Simulation summary

- Sr3Ir2O9 [No. 8]: r2SCAN+rVV10 volume of the conventional unit cell (28 atoms) 350.6 Å³
- Bi2S3 (bismuth trisulfide) [No. 166]: PET-OMAD-S+D3(BJ) (machine-learned potential) volume of the conventional unit cell (hexagonal axes, 15 atoms) 361.2 Å³, volume per atom 24.08 Å³
- Ta6PdSb [Pm-3]: r2SCAN meta-GGA volume of the conventional unit cell (8 atoms) 142.7 Å³
- SrPtF6 [No. 166]: r2SCAN meta-GGA volume of the conventional unit cell (hexagonal axes) 319.0 Å³, number of formula units Z 3
- Fe9Al2Zn [No. 164]: r2SCAN meta-GGA volume of the conventional unit cell 145.0 Å³, number of atoms in the cell 12, volume per atom 12.08 Å³
- rock-salt germanium monoselenide [No. 225]: DFT-LDA volume of the conventional unit cell 167.4 Å³, number of formula units Z 4, volume per atom 20.92 Å³
- Zr3CrCo8 [No. 160]: r2SCAN meta-GGA volume of the conventional unit cell (hexagonal axes, Z = 3) 487.8 Å³
- Au2Cu [No. 12]: vdW-DF-C09 (remark: doubtful: it relaxed to a cell whose proportions differ from the given one's by over 8%) volume of the conventional unit cell (6 atoms) 91.37 Å³
- NaCaAlF6 [P312]: r2SCAN meta-GGA volume of the conventional unit cell (9 atoms) 113.9 Å³
- Li6SiCl2 [Immm]: r2SCAN meta-GGA volume of the conventional unit cell 349.6 Å³, number of formula units Z 2
- LiCdAs [No. 186]: PET-MAD-S 1.6 (machine-learned potential) volume of the conventional unit cell (Z = 2) 123.4 Å³
- MgZnSi2P3N [No. 1]: DFT (PBE) volume of the conventional unit cell (Z = 2) 279.7 Å³